r2SCAN predicts that Zr5RuCu4 (P4/mmm) has a mean Bader charge (Zr) of 1.32 e, a mean Bader charge (Ru) of -1.64 e and a mean Bader charge (Cu) of -1.24 e.
r2SCAN predicts that monoclinic Al1 Cu1 (C2/m) has a permittivity at 633 nm (ε1) of -6.2 and a permittivity at 633 nm (ε2) of 39.
r2SCAN predicts that the (100) surface of Hf3O3N2 (Cmcm) (ending in Hf3O3N2 over Hf3O3N2) has an outer atoms move out from slab middle (Hf) of -0.11 Å and an outer atoms move out from slab middle (N) of -0.01 Å.
HSE06 gives tetragonal C2 Eu1 (I4/mmm) ((001) in-plane biaxial strain of +3%) a largest spin moment on one atom of 6.881 μB, an energy relative to the unstrained cell of 10.48 meV/atom and a mean in-plane stress, positive in tension of 2.848 GPa.
r2SCAN predicts that trigonal Br1 Cl2 Na3 (P-3m1) has a shear modulus of 16 GPa and a Young's modulus of 39 GPa.
HSE06 predicts that orthorhombic Ba2 Mg1 Si1 (Amm2) (remark: doubtful: it includes the strain energy of another functional's geometry) has a formation energy of -0.2 eV per atom.
HSE06 predicts that SrNiBr6 (R-3) has a lattice constant a of 6.666 Å, a lattice constant c of 18.59 Å, a density of 4.358 g/cm³ and a mean distance to the nearest neighbour of 2.475 Å.
r2SCAN predicts that tetragonal Ge4 Ir1 Sr2 Zn3 (P-4m2) has a width of hyperbolic range of 0.00 eV and a mean interband ε2 from 800 to 2500 nm of 33.
r2SCAN predicts that okayamalite (Ca2SiB2O7) (for T = 300 K) has a lattice thermal conductivity of 9.9 W/(m K), an isotopically pure lattice thermal conductivity of 10 W/(m K), a lattice thermal conductivity in 100 nm grains of 6.5 W/(m K), a lattice thermal diffusivity of 3.9 mm²/s, an isochoric heat capacity of 2.53 MJ/(m³ K) and a heat capacity weighted anharmonic linewidth percent of frequency of 1.5.
r2SCAN+rVV10 gives monoclinic H2 I2 O1 S1 Sn2 (Cm) (remark: without LO-TO splitting) a highest zone-center phonon frequency of 3661 cm⁻¹.
r2SCAN predicts that tetragonal Al1 Ga1 La1 Pt2 (P4/nmm) has a states at the Fermi level of 0.85 per eV per atom.
r2SCAN+U gives orthorhombic Ag1 Co1 O4 Pd1 (Imma) (for T = 300 K) a frequency below which heat is carried in 100 nm grains (50%) of 169 cm-1 and a frequency below which heat is carried in 100 nm grains (90%) of 328 cm-1.
r2SCAN+U shifted to the HSE06 gap predicts that tetragonal Co1 F6 Li1 Rh1 (P4_2nm) has a refractive index at 589 nm (across c) of 1.67 and a refractive index at 589 nm (along c) of 1.72.
vdW-DF2 gives WMoIrCu (Pmm2) (+2% uniaxial strain along [010]) a density of states within about 0.2 eV of the Fermi level of 0.681 states/eV per atom and a mean Fermi velocity of 4.195 10⁵ m/s.
r2SCAN gives Ti4ON (I41md) a nearest neighbours (Ti–N) of 2.06 Å and a nearest neighbours (Ti–O) of 2.06 Å.
r2SCAN gives cubic Fe4 Pd1 Zr1 (F-43m) a lowest optical phonon at the zone centre (negative if imaginary) of 121.3 cm⁻¹.